Ba2PuHfO6 [R-3]; r²SCAN; magnitude of the spin contribution to the plutonium magnetic moment in the presence of SOC 3.36 μ_B